We ran DFT-r2SCAN on amorphous Co66Fe22B12 (remark: a learned potential made the glass) and found that its material density is 8.282 g/cm3, its average coordination number Z is 12.34, its bond length averaged over all bonds is 2.465 Å and its formation energy is 0.048 eV atom⁻¹.